DFT results

| Formula | Symmetry | Theory | Linear specific heat coefficient at the r2SCAN level [mJ/(mol K²)] |
|---|---|---|---|
| Ir5In2Sn5 | I4mm, tetragonal | r²SCAN with the coupling to phonons | 24.45 |
| TaNbC2 | R-3m | r²SCAN with the coupling to phonons | 5.76 |
| ScTi2N2 | Immm, orthorhombic | r²SCAN with the coupling to phonons | 10.02 |
| HfTaAlC | P63mc, hexagonal | r²SCAN with the coupling to phonons | 3.56 |
| Heusler HoCu2In | - | r²SCAN with the coupling to phonons | 4.32 |
| Rh2Ge | Fm-3m, cubic | r²SCAN with the coupling to phonons | 5.49 |
| Pb2Pr4I3 | P-3m1, trigonal | r²SCAN with the coupling to phonons | 9.74 |